GGA-PBE predicts that RbAgNd2Se4 in No. 63 has a conventional cell volume of 958.1 Å³ and a number of atoms in the cell of 32.

MACE-MPA-0 (machine-learned potential) gives Sc5Nb2O12 in No. 12 a conventional cell volume of 455.2 Å³ and a number of formula units Z of 2.

r2SCAN+rVV10 gives tetradymite (Bi14Te13S8) in R-3 a conventional cell volume (hexagonal axes) of 3337 Å³, a number of formula units Z of 3 and a volume per atom of 31.78 Å³.

DFT-LDA gives RhF3 in No. 167 a conventional cell volume (hexagonal axes) of 264.4 Å³ and a number of atoms in the cell of 24.

r²SCAN predicts that Re2OsIr in No. 187 has a conventional cell volume of 57.32 Å³, a number of atoms in the cell of 4 and a volume per atom of 14.33 Å³.

r2SCAN+rVV10 predicts that Pb2CdSnCl8 in No. 10 has a conventional cell volume of 351.7 Å³ and a number of atoms in the cell of 12.

r2SCANh predicts that Tl2WO4 in Fd-3m has a conventional cell volume (56 atoms) of 1076 Å³.

MACE-MPA-0 (machine-learned potential) predicts that Ni3Fe in No. 59 has a conventional cell volume of 89.06 Å³, a number of formula units Z of 2 and a volume per atom of 11.13 Å³.

r²SCAN gives Na3(HSO4)(SO4)·2H2O in No. 1 a conventional cell volume (20 atoms) of 215.6 Å³.

DFT-LDA predicts that SeI2 in No. 136 has a conventional cell volume (6 atoms) of 216.5 Å³.

PET-OMAD-S (machine-learned potential) gives orthorhombic Cu2GeSe3 in No. 44 a conventional cell volume of 253.6 Å³ and a number of formula units Z of 2.

GGA-PBEsol gives Zn4Ag4Bi3Sb in No. 107 a conventional cell volume of 490.4 Å³ and a number of formula units Z of 2.

GGA-PBEsol gives Mg3Cu4Al in No. 123 a conventional cell volume (Z = 1) of 115.5 Å³.

r²SCAN predicts that HgCd3Te4 in No. 38 has a conventional cell volume of 565.1 Å³ and a number of formula units Z of 2.

rVV10 gives NbTiMoO6 in No. 156 a conventional cell volume of 107.2 Å³ and a number of formula units Z of 1.

GFN1-xTB (tight binding) predicts that Cu3AgCd2I8 in No. 5 has a conventional cell volume of 960.7 Å³ and a number of atoms in the cell of 28.

r2SCAN+U gives MnFe2TcO6 in No. 146 a conventional cell volume (hexagonal axes, 30 atoms) of 319.5 Å³.

r²SCAN gives Cu2Mg11Zn15Te27 in No. 160 a conventional cell volume (hexagonal axes, 165 atoms) of 4935 Å³.

GGA-PBEsol gives Sc2S3 in No. 167 a conventional cell volume (hexagonal axes, 30 atoms) of 616.8 Å³.

r²SCAN predicts that NiCr3Ru4(BO3)8 in No. 1 has a conventional cell volume (Z = 1) of 356.4 Å³.

r2SCAN+rVV10 predicts that ZrNO4 in No. 2 has a conventional cell volume of 906.5 Å³ and a number of formula units Z of 12.

SevenNet-0 (machine-learned potential) gives Y4Ga2Al in No. 166 a conventional cell volume (hexagonal axes, Z = 3) of 554.4 Å³.

AM05 predicts that AlPS2Se2 in P1 has a conventional cell volume (6 atoms) of 149.1 Å³.

r2SCANh gives ScSbS3 in Pnma a conventional cell volume of 474.2 Å³, a number of formula units Z of 4 and a volume per atom of 23.71 Å³.